Calculated properties

- NbRu7 [P-6m2]: r²SCAN resistivity from phonons at 300 K (in the basal plane) 13.39 μΩ cm, resistivity from phonons at 300 K (along c) 36.37 μΩ cm, electron-phonon coupling constant λ 0.783, electrons' mean free path at 300 K 5.132 nm
- TiAu5 [P-62m, No. 189], on the lattice of ScAu5: GGA-PBEsol resistivity from phonons at 300 K (in the basal plane) 34.93 μΩ cm, resistivity from phonons at 300 K (along c) 25.22 μΩ cm, electron-phonon coupling constant λ 0.476, electrons' mean free path at 300 K 4.949 nm
- Sc3Ir2In [P4/mmm, No. 123]: r²SCAN resistivity from phonons at 300 K (in the basal plane) 20.67 μΩ cm, resistivity from phonons at 300 K (along c) 16.04 μΩ cm, electron-phonon coupling constant λ 0.240